Computed values

HSE06 hybrid DFT gives a random solid solution of Cu₀.₇₅Ag₀.₂₅GaS₂ (I4̄2d, #122) a calculated band-gap energy of 2.09 eV.

PET-OMAD-S (machine-learned potential) predicts that cubic ReO₃ (Pm3̄m, #221) (at 6 GPa) (remark: without LO-TO splitting) has an ω_max(Γ) of 758 cm⁻¹.

r2SCAN meta-GGA predicts that Yb3P6O6N8 (P-3) (at 300 K) has a median mean free path Λ of thermal energy carriers of 2.0 nm, a median vg (heat carriers) of 1.8 km s⁻¹ and a median phonon scattering time for heat-carrying modes of 1.2 ps.

optB88-vdW predicts that KBaHgBi (F4̄3m, #216) has a hole conductivity effective mass (directional harmonic mean) of 0.444 mₑ.

r2SCAN meta-GGA predicts that Mn₂TlAs₂ (I4/mmm, #139) has an elastic shear modulus of 19 GPa and a Young's modulus E of 49 GPa.

r²SCAN with HSE06 band edges predicts that an interstitial Cu atom in Mo₂O₄(P₂O₇) (Pnma, #62) (remark: further charges may be stable) has a double donor level (1+/2+) above Ev of 1.99 eV and a double donor level (1+/2+) below Ec of 2.23 eV.

r2SCAN meta-GGA predicts that Ni₃ZnB (P6₃/mmc, #194) has a wavelength of the reflectance dip of 460 nm and a reflectance at the dip minimum of 31 %.

r2SCAN meta-GGA predicts that MAX-phase Ti₂GaN (remark: without LO-TO splitting) has an ω_max(Γ) of 600 cm⁻¹.

PBEsol+U gives quadruple perovskite CaCu₃Mn₄O₁₂ a highest longitudinal-optic (LO) polar mode frequency of 655 cm⁻¹.

r2SCAN meta-GGA gives ScZrFe2Ge2C (Cm) a net spin moment of 0.00 Bohr magnetons per atom.

r2SCAN meta-GGA predicts that K₄Sc₃PaS₈ (R3̄m, #166) has a net spin moment of 0.11 Bohr magnetons per atom.

DFT (PBEsol) gives Cs4Pt2S2TeSe (Cm) a calculated minimum direct energy gap of 1.216 eV.

r2SCAN meta-GGA predicts that Sc₅O₆ (C2/m, #12) has a ρ of 4.20 g/cm3, an energy relative to the most stable decomposition products of 75 meV per atom, a cohesive energy Ec of 6.81 eV per atom and an electronic density of states at the Fermi level N(EF) of 0.28 per eV per atom.

r2SCAN meta-GGA gives Zr5Rh2 (C2/c) a ρ of 7.36 g/cm3, an energy relative to the most stable decomposition products of 72 meV per atom, a cohesive energy Ec of 6.05 eV per atom and an electronic density of states at the Fermi level N(EF) of 1.05 per eV per atom.

r2SCAN meta-GGA gives the (01-12) surface of Cu3O2 (R-3m) (ending in half a plane of Cu over O) a specific surface energy of 0.45 J/m^2.

r²SCAN with spin–orbit coupling predicts that p-type carriers in Zn₂Ta₂O₇ (C2/c, #15) has a peak thermoelectric power factor per relaxation time at 300 K of 11 ×10¹⁰ W/(m K² s), a peak thermoelectric power factor per relaxation time at 600 K of 20 ×10¹⁰ W/(m K² s) and a peak thermoelectric power factor per relaxation time at 900 K of 21 ×10¹⁰ W/(m K² s).